First-principles data

Crystal  Space group  Theory  Remark  Result
orthorhombic Ba3InGaSi2  No. 44  r2SCAN meta-GGA  -  N_5d(E_F) of Ba in states/(eV·Ba atom) 0.53; N_5s(E_F) of In in states/(eV·In atom) 0.035; N_5p(E_F) of In in states/(eV·In atom) 0.25; N_4s(E_F) of Ga in states/(eV·Ga atom) 0.037; N_4p(E_F) of Ga in states/(eV·Ga atom) 0.26; N_3p(E_F) of Si in states/(eV·Si atom) 0.18
triclinic Ba12Lu22AgScO48  No. 1  r2SCAN meta-GGA  -  magnetization M 0.00 Bohr magnetons per atom
P63/mmc NbSe2(0001) on F-43m AlSb(110)  -  r2SCAN+rVV10  -  smallest cross-interface atomic separation 2.41 Å; potential step due to the interface dipole 1.70 eV
triclinic Mg3Ti9O20  No. 1  r2SCAN+U  -  m_e* (29° from a*) 3.8 m_0; conduction-band effective mass normal to the (001) plane 14 m_0; electron effective mass m_e* (22° off the b-axis) 30 m_0
LiNiN  Pmc21  r2SCAN shifted to the HSE06 gap  -  long-wavelength refractive index 3.40; high-frequency dielectric constant ε_∞ 11.5; n at 589 nm 4.44; zero-frequency electronic birefringence Δn(0) 2.410; birefringence at 589 nm 3.546; energy at which direct absorption first reaches 1 per micrometre 2.46 eV
monoclinic Cu2(NO3)4·5H2O  No. 15  r2SCAN+U+rVV10  -  E_form -0.77 eV atom⁻¹
monoclinic AcNi2Ge2  No. 15  r2SCAN, from the Fermi surface  -  average plasma frequency ω_p 3.10 eV
NbCo4Al  F-43m  PET-OMat-S (machine-learned potential)  without LO-TO splitting  top zone-centre optical mode 386 1/cm